At the HSE06+SOC level, SnY2Se4 (#12) shows an undoped Seebeck coefficient at 600 K in the density-of-states scattering model of 574 uV/K and an undoped Seebeck coefficient at 900 K in the density-of-states scattering model of 369 uV/K.